Simulation summary

Task: estimate the r²SCAN + SOC result for HPC-Bi<sub>2</sub>O<sub>3</sub>.
Answer: undoped electrical conductivity over relaxation time at 900 K 0.00012 ×10¹⁸ per Ω m s

Q: What does r²SCAN+rVV10 give for Zn2Sn2Sb3P [C2] (at 600 K)?
A: The 3rd-order/2nd-order force ratio in percent for thermal displacements with classical statistics is 26, the percent 4-phonon contribution to τ⁻¹ of heat-carrying phonons is 21 and the percentage of κ<sub>lat</sub> carried by phonon coherences is 2.

Q: What does r²SCAN give for Hf2Ir3Si [R-3m]?
A: The stiffness coefficient c<sub>11</sub> is 455 GPa, the stiffness coefficient c<sub>12</sub> is 149 GPa, the stiffness coefficient c<sub>13</sub> is 149 GPa, the stiffness coefficient c<sub>33</sub> is 468 GPa, the stiffness coefficient c<sub>44</sub> is 78.9 GPa and the stiffness coefficient c<sub>14</sub> is -1.5 GPa.

Task: estimate the r²SCAN+rVV10 result for LaSb(100) (Fm-3m) on a HgCdTe<sub>2</sub>(001) (P-4m2) [zincblende (100)] substrate.
Answer: shortest interatomic distance across the interface 3.16 angstrom and interface dipole potential -0.75 eV

Task: estimate the PET-OMAD-S (machine-learned potential) result for LaLiRhSb [F-43m].
Answer: longitudinal wave speed c<sub>L</sub> in a polycrystal 3.981 km s⁻¹, polycrystalline transverse sound velocity 1.864 km s⁻¹ and Debye temperature derived from elastic moduli 231.8 K

Task: estimate the DD-RSH-CAM result for Li on Zn's site in MgZnO2 [R-3m] (remark: further charges may be stable).
Answer: (-1/+1) transition level above the valence band 1.12 eV and (-1/+1) transition level below the conduction band 4.93 eV

Q: What does r²SCAN+rVV10 give for PdCoO<sub>2</sub>(01-12) (R-3m) on a GaN(110) (F-43m) substrate (remark: this method failed a lab check: work of separation)?
A: The work of separation is 1.69 J m⁻².

Q: What does PET-MAD-S 1.6 (machine-learned potential) give for B<sub>2</sub>Ga<sub>2</sub>InSb<sub>5</sub> [R3m]?
A: The lowest optical-branch frequency at the BZ center (negative for an imaginary mode) is 34.26 1/cm.

Task: estimate the HSE06 + SOC result for positive charge carriers (holes) in In<sub>2</sub>P<sub>4</sub>Sr<sub>3</sub> [Pnnm].
Answer: maximum S²σ/τ at 300 K 6.2 ×10¹⁰ W/(m K² s), maximum S²σ/τ at 600 K 17 ×10¹⁰ W/(m K² s) and maximum S²σ/τ at 900 K 31 ×10¹⁰ W/(m K² s)

Task: estimate the r²SCAN result for O<sub>5</sub>Sr<sub>2</sub>Y<sub>2</sub> [Pnma].
Answer: crystallographic density D<sub>x</sub> 4.72 g/cc, decomposition energy (negative if stable) 100 meV/atom and cohesive energy of the solid 6.27 eV/atom

Task: estimate the r²SCAN result for Al<sub>2</sub>BaSn<sub>2</sub>Sr<sub>2</sub> [Immm].
Answer: principal EFG component V<sub>zz</sub> at the Ba site -4.55 ×10²¹ V/m², EFG asymmetry parameter η at the Ba site 0.69, magnitude of the Ba quadrupole coupling constant 26.0 MHz, highest-frequency Ba NQR line 14.0 MHz, principal EFG component V<sub>zz</sub> at the Sr site 0.16 ×10²¹ V/m² and EFG asymmetry parameter η at the Sr site 0.80

Q: What does r²SCAN give for Ge<sub>2</sub>Ho<sub>2</sub>Mg [P4/mbm]?
A: The volume is 22 Å^3/atom.